Simulation summary

Ba2RhZnN (space group P21/m) by r²SCAN+rVV10 => optical dielectric constant (real part, 633 nm) 1.7, optical dielectric constant (imaginary part, 633 nm) 11
Ga2SeS (space group P-6m2) by LDA => enthalpy of formation -0.63 eV per atom
Zn2Si2P3Sb (space group No. 5), at the lattice parameters of Cd2Si2P3Sb by AM05 => theoretical VBM–CBM gap 0.68 eV
RbBe2(BO3)F2 (space group No. 155) by r2SCAN (remark: signs depend on the cell's orientation) => ionic contribution to the Pockels coefficient r11 -0.05 pm/V, ionic contribution to the Pockels coefficient r41 0.09 pm/V